monoclinic CaZnP (#12) by DFT-PBEsol => unit-cell volume 245.8 Å³, number of atoms in the cell 12, volume per atom 20.49 Å³
triclinic TlPbTiBr6 (#1) by r2SCAN+U+rVV10 => unit cell volume (Z = 1) 274.5 Å³
BaCd2P2 (P-3m1) by r2SCAN+rVV10 => volume of the unit cell 126.7 Å³, number of atoms in the cell 5
trigonal Sn3Cl2Br4 (#164) by DFT (LDA) => cell volume V (9 atoms) 271.6 Å³
Ta2Co (I4/mcm) by DFT-r2SCAN => unit-cell volume (12 atoms) 183.5 Å³
orthorhombic Cr3B4 (#71) by DFT-r2SCAN => conventional cell volume 114.8 Å³, number of formula units Z 2
tetragonal AgAl3P2Se2 (#115) by vdW-DF3-opt1 => unit cell volume (Z = 1) 179.2 Å³
cubic Zr6PtSn (#200) by DFT-r2SCAN => volume of the unit cell 168.9 Å³, number of formula units Z 1, volume per atom 21.11 Å³
monoclinic K2Zn2STe2 (#12) by DFT-PBEsol => cell volume 405.4 Å³, number of formula units Z 2
Ce7O12 (R-3) by DFT-r2SCAN => conventional cell volume (hexagonal axes) 888.6 Å³, number of formula units Z 3
trigonal Co3Ni5Ge2Si2 (#156) by DFT-PBEsol => cell volume (Z = 1) 130.6 Å³
tetragonal InSn (#123) by optB88-vdW => volume of the conventional unit cell 55.93 Å³, number of atoms in the cell 2